Simulation summary

monoclinic Ba2LaTaO6 (P21/c), interstitial H, in the growth that favours it most
functional: r²SCAN with HSE06 band edges
defect formation energy ΔHD,q (q = +1, EF = EV): -1.81 eV
defect formation energy ΔHD,q (q = -1, EF = EV): 5.84 eV

orthorhombic BaGa2Se4 (Cccm), substitutional Er impurity at the Ba site, in the growth that favours it most
functional: r²SCAN+rVV10 with HSE06 band edges
defect formation energy ΔHD,q (q = +1, EF = EV): -0.60 eV
defect formation energy ΔHD,q (q = 0, EF = EV): 2.15 eV

tetragonal Cd3BeTe4 (I-42m), substitutional I impurity at the Te site, in the growth that favours it most
functional: r²SCAN+rVV10 with HSE06 band edges
defect formation energy ΔHD,q (q = +1, EF = EV): -0.49 eV
defect formation energy ΔHD,q (q = -1, EF = EV): 3.40 eV

monoclinic Lu2Ti4O11 (C2/c), substitutional Cl impurity at the O site, site 8f at 0.22 0.15 0.79, in the growth that favours it most
functional: r²SCAN with HSE06 band edges
remark: further charges may be stable
defect formation energy ΔHD,q (q = +1, EF = EV): -2.00 eV

monoclinic CaAgSbTe3 (P21/m), interstitial H, in the growth that favours it most
functional: r²SCAN+rVV10 with HSE06 band edges
defect formation energy ΔHD,q (q = +1, EF = EV): 1.01 eV
defect formation energy ΔHD,q (q = -1, EF = EV): 2.40 eV

SrMg2N2 (P-3m1), C on N's site, in the growth that favours it most
functional: r²SCAN with HSE06 band edges
defect formation energy ΔHD,q (q = +3, EF = EV): 1.92 eV
defect formation energy ΔHD,q (q = +2, EF = EV): 1.92 eV
defect formation energy ΔHD,q (q = 0, EF = EV): 2.89 eV
defect formation energy ΔHD,q (q = -1, EF = EV): 4.35 eV

rhombohedral CuSbS3 (R-3), substitutional Mg impurity at the Cu site, in the growth that favours it most
functional: r²SCAN+rVV10 with HSE06 band edges
defect formation energy ΔHD,q (q = +1, EF = EV): -0.23 eV
defect formation energy ΔHD,q (q = 0, EF = EV): 0.63 eV

tetragonal AgMg2GaTe4 (I-42m), vacancy on the Mg sublattice, in the growth that favours it most
functional: r²SCAN+rVV10 with HSE06 band edges
remark: further charges may be stable
defect formation energy ΔHD,q (q = +2, EF = EV): 1.95 eV
defect formation energy ΔHD,q (q = -1, EF = EV): 2.16 eV
defect formation energy ΔHD,q (q = -2, EF = EV): 3.10 eV